DFT results

According to hybrid DFT (HSE06), ordered Ac<sub>2</sub>NOBr<sub>0.5</sub>Cl<sub>0.5</sub> in C222 (remark: doubtful: it includes the strain energy of another functional's geometry) has an excess enthalpy over a mechanical mixture of I-4m2 Ac<sub>2</sub>NOBr and I-4m2 Ac<sub>2</sub>NOCl of 1.020 meV atom⁻¹.